Simulation summary

## SrNi2V2O8 in R-3, #148
r2SCAN+U results
unit cell volume (hexagonal axes): 464.9 Å³
number of atoms in the cell: 39
volume per atom: 11.92 Å³

## Ga7PSb6 in I-4m2, #119
SOGGA11 results
unit cell volume: 772.3 Å³
number of formula units Z: 2
volume per atom: 27.58 Å³

## TiRuO3 in R-3
PBE+U results
unit cell volume (hexagonal axes): 322.1 Å³
number of formula units Z: 6

## perovskite MgGeO3
MACE-MPA-0 (machine-learned potential) results
unit cell volume: 190.4 Å³
number of atoms in the cell: 20

## C15H10Te2 in P-1, #2
r2SCAN+D3(BJ) results
unit cell volume (Z = 2): 631.8 Å³

## Ti4InSnC2 in P-6m2, #187
HSEsol results
unit cell volume: 115.2 Å³
number of atoms in the cell: 8
volume per atom: 14.40 Å³

## ZrNiSi in P-62m, #189
DFT (r2SCAN) results
unit cell volume (Z = 3): 133.9 Å³

## MgNi3B in Pm-3m, #221
DFT (r2SCAN) results
unit cell volume (5 atoms): 56.00 Å³

## Sr3Au2Pb4 in C2/m
DFT-PBEsol results
unit cell volume: 533.0 Å³
number of formula units Z: 2

## YIr2Si2 in I4/mmm
SevenNet-0 (machine-learned potential) results
unit cell volume (10 atoms): 166.6 Å³

## cotunnite-type PbBr2 in Pnma, #62
PET-MAD (a learned potential that was trained on r2SCAN), at its own relaxed structure and not DFT's results
unit cell volume: 379.2 Å³
number of formula units Z: 4
volume per atom: 31.60 Å³

## EuBeH4 in Cmcm, #63
DFT-PBE results
unit cell volume: 260.6 Å³
number of formula units Z: 4
volume per atom: 10.86 Å³